Computed values

[DFT (LDA)] YTiGa (space group P4/nmm): density of states within about 0.2 eV of the Fermi energy = 1.253 states/eV per atom
[DFT (LDA)] trigonal RhAsI (space group #156), isolated sheet, 2-layer slab: density of states within about 0.2 eV of the Fermi energy = 0.594 states/eV per atom
[DFT (r2SCAN)] tetragonal Al2CuRu (space group #123): density of states within about 0.2 eV of the Fermi energy = 0.278 states/eV per atom, Fermi velocity averaged over the Fermi surface = 7.011 10⁵ m/s, G_Hill = 97.46 GPa, isotropic Young's modulus in the Voigt–Reuss–Hill (VRH) scheme = 246.3 GPa, C11 = 279.2 GPa, C12 = 126.8 GPa
[DFT (r2SCAN)] hexagonal Zr3NbN4 (space group #187): density of states within about 0.2 eV of the Fermi energy = 0.378 states/eV per atom